With HSE06, we obtain for V_{La}⁰ in trigonal Mg6La2Si3 (space group P31m, #157) (66-atom cell, chemical potentials of the pure elements) (remark: doubtful: it includes the strain energy of another functional's geometry) a formation energy of 4.02 eV.